First-principles data

We ran DFT-PBE on L12 PtNi3 (Pm-3m) and found that its volume of the conventional unit cell is 48.82 Å³, its number of formula units Z is 1 and its volume per atom is 12.21 Å³.
When Ta3NbPt4 (Fmm2) is calculated with PET-OMAD-S (machine-learned potential), the cell volume (32 atoms) is 509.4 Å³.